| Crystal | Symmetry | Method | C13 [GPa] | C33 [GPa] | C44 [GPa] | Poisson's ratio νH in the Hill approximation |
|---|---|---|---|---|---|---|
| TiPdAu | I4mm | GGA-PBEsol | 139.9 | 306.3 | 79.31 | 0.368 |